## rock-salt ScSb (space group Fm-3m)
PBEsol results
volume of the conventional unit cell: 195.1 Å³
number of formula units Z: 4

## wurtzite BN
PET-OMAD-S (machine-learned potential) results
unit-cell volume (4 atoms): 23.50 Å³
volume per atom: 5.875 Å³

## Co<sub>3</sub>Sn<sub>2</sub>Sb (space group P4/mmm)
r2SCAN results
unit cell volume: 95.71 Å³
number of atoms in the cell: 6

## SrCaPtAl (space group R3m)
mBEEF results
unit cell volume (hexagonal axes): 379.7 Å³
number of atoms in the cell: 12

## MgNi<sub>2</sub>O<sub>4</sub> (space group I4<sub>1</sub>/a)
SevenNet-0 (machine-learned potential) results
volume of the unit cell (Z = 4): 287.2 Å³

## Cs2Sn2Te5S (space group P1)
r2SCAN results
cell volume: 422.9 Å³
number of formula units Z: 1
volume per atom: 42.29 Å³

## NaSmSe2 (space group R-3m)
PET-OMat-S (machine-learned potential) results
unit cell volume (hexagonal axes, 12 atoms): 326.0 Å³

## RuNi4 (space group R-3m)
r2SCAN results
volume of the conventional unit cell (hexagonal axes, Z = 3): 170.2 Å³

## SnTi<sub>2</sub>Se<sub>6</sub> (space group C2/m)
r²SCAN+D3(BJ) results
unit cell volume: 433.9 Å³
number of formula units Z: 2

## HfMoN<sub>2</sub> (space group P-6m2)
PBEsol results
unit cell volume: 42.18 Å³
number of formula units Z: 1

## L10 FePt (space group P4/mmm)
PBEsol results
unit cell volume: 26.79 Å³
number of formula units Z: 1
volume per atom: 13.40 Å³

## VMoO5 (space group P4/n)
HSE06+D3(BJ) results
conventional cell volume: 181.5 Å³
number of formula units Z: 2
volume per atom: 12.97 Å³

## Re<sub>2</sub>Al (space group I4/mmm)
MACE-MPA-0 (a learned potential that was trained on PBE), at its own relaxed structure and not DFT's results
unit-cell volume (Z = 2): 85.62 Å³
volume per atom: 14.27 Å³

## NbV<sub>2</sub>Ru<sub>6</sub>Zn<sub>3</sub> (space group Immm)
PBEsol results
unit cell volume: 323.4 Å³
number of formula units Z: 2

## Pb<sub>4</sub>SnTe<sub>5</sub> (space group I4/mmm)
GFN1-xTB (tight binding) results
volume of the unit cell (20 atoms): 583.4 Å³

## RuIrCuAl (space group P4mm)
PBE results
conventional cell volume (Z = 1): 53.71 Å³

## Ba5Bi3 (space group P63/mcm)
PET-OMat-S (machine-learned potential) results
conventional cell volume: 746.2 Å³
number of formula units Z: 2

## InAl<sub>2</sub>P<sub>3</sub> (space group P3m1)
r2SCAN results
unit cell volume: 132.8 Å³
number of atoms in the cell: 6

## TaFeSi (space group Pnma)
r2SCAN results
cell volume V: 163.3 Å³
number of formula units Z: 4

## W3Mo3Al2 (space group P-4m2)
HSE06 results
conventional cell volume: 122.2 Å³
number of formula units Z: 1

## BaCaAu<sub>2</sub> (space group P4/mmm)
r2SCAN results
unit cell volume: 109.3 Å³
number of atoms in the cell: 4

## wurtzite ZnSe (space group P6<sub>3</sub>mc)
r2SCAN results
cell volume: 91.02 Å³
number of atoms in the cell: 4
volume per atom: 22.75 Å³

## La5As4P (space group I4/mmm)
PET-OMat-S (machine-learned potential) results
unit cell volume: 586.2 Å³
number of formula units Z: 2

## LaCu2Ga (space group P63/mmc)
SevenNet-0 (machine-learned potential) results
remark: doubtful: it relaxed to a cell whose proportions differ from the given one's by over 8%
volume of the conventional unit cell: 154.0 Å³
number of formula units Z: 2
volume per atom: 19.25 Å³